Computed values

1. CaWO4 [P2/c]: r2SCAN upper limit of the phonon spectrum 926 1/cm, highest LO phonon frequency at Γ 926 1/cm, arithmetic mean of the phonon frequencies 377 1/cm, Debye temperature θD from the average phonon frequency 724 K, largest phonon band gap 34 1/cm, ZPVE 70.2 meV per atom [observed: CaWO4 (tetragonal, I41/a): Debye temperature = 349.1 K (293 K, from elastic constants, Hill average of measured adiabatic single-crystal elastic constants)]
2. Bi2FeInO6 [R3]: r2SCAN+U upper limit of the phonon spectrum 636 1/cm, arithmetic mean of the phonon frequencies 286 1/cm, Debye temperature θD from the average phonon frequency 548 K, largest phonon band gap 25 1/cm, ZPVE 53.2 meV per atom, specific isochoric heat capacity cv at T = 298 K 0.303 J g⁻¹ K⁻¹
3. CoMnAsO6 [C2/c]: r2SCAN+U upper limit of the phonon spectrum 738 1/cm, arithmetic mean of the phonon frequencies 429 1/cm, Debye temperature θD from the average phonon frequency 824 K, largest phonon band gap 0 1/cm, ZPVE 79.9 meV per atom, specific isochoric heat capacity cv at T = 298 K 0.549 J g⁻¹ K⁻¹
4. Ca2BiO6As [No. 36]: r2SCAN upper limit of the phonon spectrum 854 1/cm, highest LO phonon frequency at Γ 854 1/cm, arithmetic mean of the phonon frequencies 337 1/cm, Debye temperature θD from the average phonon frequency 646 K, largest phonon band gap 194 1/cm, ZPVE 62.7 meV per atom
5. Mo2VS4 [No. 12]: r2SCAN (remark: has imaginary modes; may be too low, without LO-TO splitting) upper limit of the phonon spectrum 429 1/cm
6. IrSnSe [No. 14]: r2SCAN upper limit of the phonon spectrum 267 1/cm, arithmetic mean of the phonon frequencies 162 1/cm, Debye temperature θD from the average phonon frequency 310 K, largest phonon band gap 18 1/cm, ZPVE 30.1 meV per atom, specific isochoric heat capacity cv at T = 298 K 0.182 J g⁻¹ K⁻¹
7. MnGeON [No. 129]: r2SCAN+rVV10 (remark: has imaginary modes; may be too low, without LO-TO splitting) upper limit of the phonon spectrum 645 1/cm
8. BiCa3Te [No. 64]: r2SCAN+rVV10 upper limit of the phonon spectrum 234 1/cm, arithmetic mean of the phonon frequencies 122 1/cm, Debye temperature θD from the average phonon frequency 235 K, largest phonon band gap 11 1/cm, ZPVE 22.7 meV per atom, specific isochoric heat capacity cv at T = 298 K 0.264 J g⁻¹ K⁻¹
9. body-centered cubic magnesium metal: r2SCAN upper limit of the phonon spectrum 263 1/cm, arithmetic mean of the phonon frequencies 175 1/cm, Debye temperature θD from the average phonon frequency 336 K, largest phonon band gap 0 1/cm, ZPVE 32.6 meV per atom, specific isochoric heat capacity cv at T = 298 K 0.961 J g⁻¹ K⁻¹ [observed: Mg (P63/mmc): Debye temperature = 406 K]
10. Ba5Zn2B4O12F2 [No. 15]: r2SCAN upper limit of the phonon spectrum 1373 1/cm, highest LO phonon frequency at Γ 1373 1/cm, arithmetic mean of the phonon frequencies 413 1/cm, Debye temperature θD from the average phonon frequency 793 K, largest phonon band gap 258 1/cm, ZPVE 76.9 meV per atom
11. Bi2HoO4Cl [No. 123]: r2SCAN upper limit of the phonon spectrum 596 1/cm, arithmetic mean of the phonon frequencies 261 1/cm, Debye temperature θD from the average phonon frequency 500 K, largest phonon band gap 0 1/cm, ZPVE 48.5 meV per atom, specific isochoric heat capacity cv at T = 298 K 0.249 J g⁻¹ K⁻¹
12. Mg6SiO8 [Fm-3m]: r2SCAN upper limit of the phonon spectrum 806 1/cm, highest LO phonon frequency at Γ 806 1/cm, arithmetic mean of the phonon frequencies 437 1/cm, Debye temperature θD from the average phonon frequency 838 K, largest phonon band gap 0 1/cm, ZPVE 81.3 meV per atom
13. Ce(SO4)2·4H2O [Fddd]: r2SCAN+rVV10 upper limit of the phonon spectrum 3473 1/cm, arithmetic mean of the phonon frequencies 878 1/cm, Debye temperature θD from the average phonon frequency 1684 K, largest phonon band gap 1589 1/cm, ZPVE 163.3 meV per atom, specific isochoric heat capacity cv at T = 298 K 0.771 J g⁻¹ K⁻¹
14. SrMo2O16P4 [No. 14]: r2SCAN+U upper limit of the phonon spectrum 1264 1/cm, highest LO phonon frequency at Γ 1262 1/cm, arithmetic mean of the phonon frequencies 496 1/cm, Debye temperature θD from the average phonon frequency 952 K, largest phonon band gap 122 1/cm, ZPVE 92.3 meV per atom
15. V3Ca5O13 [No. 176]: r2SCAN upper limit of the phonon spectrum 950 1/cm, arithmetic mean of the phonon frequencies 363 1/cm, Debye temperature θD from the average phonon frequency 697 K, largest phonon band gap 326 1/cm, ZPVE 67.6 meV per atom, specific isochoric heat capacity cv at T = 298 K 0.711 J g⁻¹ K⁻¹